Calculated properties

Crystal & Symmetry & Case & Method & Result & expt. \\
\hline
Li2TiO3 & Cmc21 & - & r2SCAN & net magnetic moment μ 0.00 μB per atom & - \\
2H-LiNbSe₂ & #194 & - & r2SCAN & bulk modulus 69 GPa & - \\
NaIn₂Pb & #123 & - & PBE & volume per atom 27.7 Å^3/atom & - \\
SrFe2O4 & C2/m & - & r2SCAN & mass density 4.34 g/cm³; atomisation energy per atom 5.36 eV/atom & - \\
CuNi₄O₈ & #8 & - & r2SCAN & calculated bandgap energy 0.54 eV & - \\
(11-20) HfZrNi₂Sn₂ surface & #160 & 8.5 Å thin film & LDA & calculated bandgap energy 0.00 eV & - \\
zinc blende indium phosphide & #216 & (111) in-plane biaxial strain of +0.75% & HSE06@PBE & calculated bandgap energy 1.23 eV & unstrained InP (F-43m): band gap 1.35 eV (300 K) \\
LiMnSn₂S₆ & #12 & - & PBE & net magnetic moment μ 0.00 μB per atom & - \\
Ba₂CdAs₂ & #72 & - & r2SCAN+rVV10 & mass density 5.52 g/cm³; ΔE vs. competing phases 36 meV atom⁻¹; atomisation energy per atom 3.51 eV/atom & - \\
tetragonal thallium indium diselenide & - & - & PET-OMAD-S (machine-learned potential) & lowest zone-centre optic mode frequency (negative when imaginary) 17.70 1/cm & - \\
Li₃Ag₉Au₄Te₈ & #146 & - & r2SCAN+rVV10 & mass density 8.41 g/cm³; ΔE vs. competing phases 14 meV atom⁻¹; atomisation energy per atom 3.13 eV/atom & - \\
MnHf(BO₃)₂ & #148 & - & r2SCAN+U & max. atomic moment 4.34 μ_B; spontaneous magnetization 0.00 T; energy advantage of parallel spin alignment over the best alternative arrangement 0.0 meV per magnetic atom & - \\
(001) theta-alumina surface & #12 & 22.0 Å thin film & PBE & E_surf 1.41 J m⁻² & Al2O3 (phase not stated): mean surface energy 0.905 J/m² (face) \\
rock salt zirconium carbide & - & (001) in-plane biaxial strain of +3% & PBEsol & lowest zone-centre optic mode frequency (negative when imaginary) 351.7 1/cm; phonon-limited in-plane resistivity ρab at 300 K 21.77 uOhm cm; c-axis ρe-ph at 300 K 18.40 uOhm cm; λe-ph 0.214; electronic mean free path at T = 300 K 17.27 nm & unstrained ZrC (Fm-3m): resistivity 43 μΩ cm (before irradiation); unstrained ZrC (fcc, Fm-3m): resistivity 63.4 μΩ cm \\
InGa₂AlAs₄ & #115 & in the unit cell of InGa₂AlP₄ & HSE06@PBE & calculated Eg^dir 1.719 eV & - \\
RuNbO₄ & #109 & - & r2SCAN & max. atomic moment 0.59 μ_B; spontaneous magnetization 0.17 T; spin polarization ratio at the Fermi energy (absolute value) 100 % & - \\
Sr(OCN)₂ & #43 & - & r2SCAN & net magnetic moment μ 0.00 μB per atom & - \\
B1 calcium sulfide & - & -2% [001] uniaxial strain & GW (G0W0@PBE) & calculated bandgap energy 3.99 eV & unstrained CaS (Fm-3m): band gap 4.4 eV \\
SrCdBi₂ & #139 & - & r2SCAN, from the optical spectrum & ħω_p (Drude) 4.28 eV & - \\
divanadium carbide (V₂C) & #164 & - & r2SCAN+rVV10 & mass density 5.90 g/cm³; ΔE vs. competing phases 11 meV atom⁻¹; atomisation energy per atom 6.44 eV/atom; Fermi-level density of states 0.35 per eV per atom & density 5.75 g/cm³ (Mo2C type, x-ray) \\
Pt₄Si & #129 & - & r2SCAN & mass density 17.45 g/cm³; atomisation energy per atom 5.96 eV/atom; Fermi-level density of states 0.45 per eV per atom & - \\
CdTe (dopant: Ag, doping density: 10^20.7/cm³, growth: 1000 °C at anion share 1) & - & - & HSE (33% exact exchange) defect energies in mass action & log10 of the p-type carrier density in 1/cm³ 19.65; solid solubility as log10(atoms/cm³) 21.02; chemical-potential supersaturation -0.0517 eV & - \\
ScMgNi₄ & #166 & - & PBE & mass density 6.22 g/cm³; ΔE vs. competing phases 36 meV atom⁻¹; atomisation energy per atom 4.50 eV/atom; Fermi-level density of states 1.01 per eV per atom & - \\
(111) Cu₂ZrSi surface & #225 & - & PBE & E_surf 0.76 J m⁻² & - \\